Calculated properties

N4Ti4Zr in I4/m / r2SCAN-L / calculated band gap: 0.00 eV
barium zinc oxysulfide (BaZnOS) in P6_3mc / r2SCAN / lattice constant a: 4.056 Å / lattice constant c: 12.05 Å / density: 4.849 g/cm³ / mean distance to the nearest neighbour: 2.186 Å
BaCoSn in P4/nmm / r2SCAN+rVV10 / states at the Fermi level: 0.66 per eV per atom
demicheleite-(Br) (bismuth sulfobromide) / r2SCAN+rVV10 and r2SCAN / strongest infrared line: 55 cm-1 / strongest infrared line's intensity: 294 km/mol / total infrared intensity: 935 km/mol / highest polar longitudinal frequency: 304 cm-1
Au3LaSb2 in P-1 / r2SCAN / nearest neighbours (Au–Sb): 2.73 Å / nearest neighbours (La–Au): 3.22 Å
beta-Li3TaO4 in C2/c, interstitial Ta / r2SCAN with HSE06 band edges / unpaired electrons (charge +5): 0.00 / unpaired electrons (charge +3): 0.00 / unpaired electrons (charge +2): 1 / unpaired electrons (charge +1): 0.00 / unpaired electrons (charge 0): 1 / unpaired electrons (charge -1): 0.00
GeS4Zn2 in I-42m / B3LYP, of the electrons alone, at long wavelengths / birefringence: 0.049 / refractive index: 2.259
Na5O6Te in C2/m / r2SCAN / field gradient Vzz (Te): 0.78 ×10²¹ V/m² / field gradient's asymmetry (Te): 0.70
monoclinic Cr3Se4 in C2/m / r2SCAN / mean Bader basin volume (Cr): 11.1 Å³ / mean Bader basin volume (Se): 26.7 Å³
AlIr3Sc2 in P6_3/mmc / r2SCAN / absorption of a small sphere in water (400 to 700 nm): 13 μm²/μm³ / absorption of a small sphere in water (700 to 1350 nm): 4.6 μm²/μm³
CuGaLaNi in R3m / HSE06 / energy of formation: -0.45 eV per atom
ordered BTe0.5Se0.5 in R3m / r2SCAN / net moment: 0.00 μB per atom